DFT results

| compound | symmetry | functional | result |
|---|---|---|---|
| trigonal Pt1 S2 | P-3m1 | PBE+D3(BJ) | cell volume V (Z = 1) 51.79 Å³ |
| orthorhombic B1 Cr1 | Cmcm | PET-OMat-S (machine-learned potential) | cell volume V (Z = 4) 66.66 Å³; volume per atom 8.332 Å³ |
| berthierite (FeSb2S4) | - | r2SCAN+rVV10 | cell volume V 605.1 Å³; number of formula units Z 4 |
| rhombohedral Hf1 K4 Te8 Ti3 | R-3m | r2SCAN | cell volume V (hexagonal axes) 1496 Å³; number of atoms in the cell 48 |
| cubic B6 Ba1 | Pm-3m | PBE | cell volume V (7 atoms) 77.63 Å³ |
| tetragonal Ba1 N2 Zr1 | P4/nmm | r2SCAN | cell volume V (Z = 2) 146.2 Å³ |
| trigonal S5 Se3 Sn3 Ti1 | P3m1 | PET-OMAD-S+D3(BJ) (machine-learned potential) | cell volume V 254.6 Å³; number of atoms in the cell 12; volume per atom 21.22 Å³ |
| V2W3 | R-3m | HSE06 | cell volume V (hexagonal axes, Z = 3) 220.0 Å³; volume per atom 14.66 Å³ |
| epsilon-TaN | P-62m | PBEsol | cell volume V 67.45 Å³; number of atoms in the cell 6 |
| orthorhombic Cd5 Mg3 Y2 | Amm2 | r2SCAN | cell volume V (20 atoms) 484.5 Å³ |
| YAlBN3 | P3m1 | rev-vdW-DF2 | cell volume V (12 atoms) 128.0 Å³; volume per atom 10.67 Å³ |
| monoclinic N4 Ti2 Y3 | C2/m | r2SCAN | cell volume V 254.3 Å³; number of atoms in the cell 18 |
| RhAsSe | Pbca | r2SCAN | cell volume V (Z = 8) 433.4 Å³ |
| orthorhombic Au3 Cu3 Ga2 | Fmmm | PBEsol | cell volume V (32 atoms) 463.5 Å³; volume per atom 14.48 Å³ |
| half-Heusler CePtBi | - | r2SCAN | cell volume V (12 atoms) 323.8 Å³ |
| cubic Cu3 Ga1 S4 | P-43m | r2SCAN | cell volume V (8 atoms) 143.4 Å³ |
| α-cristobalite SiO2 | - | rSCAN | cell volume V 171.8 Å³; number of formula units Z 4; volume per atom 14.32 Å³ |
| tetragonal N7 Nb5 Ta1 Ti1 | I4mm | PBE | cell volume V (28 atoms) 298.0 Å³ |
| tetragonal Fe1 Mn4 N2 Ti2 V1 | I4/mmm | PBEsol | cell volume V (20 atoms) 214.5 Å³ |
| Ni3Ag | Pm-3m | TPSS | cell volume V (Z = 1) 48.49 Å³ |
| rhombohedral Cl1 Th1 | R-3m | r2SCAN | cell volume V (hexagonal axes, Z = 6) 391.2 Å³; volume per atom 32.60 Å³ |
| monoclinic Bi1 In1 O2 | C2/m | PBEsol | cell volume V (Z = 2) 133.5 Å³ |
| tetragonal Hf3 O8 Sn1 | P-4m2 | SevenNet-l3i5 (machine-learned potential) | cell volume V 138.1 Å³; number of atoms in the cell 12 |
| monoclinic Cu3 Ni3 Sn2 | Pm | LDA | cell volume V (8 atoms) 100.6 Å³ |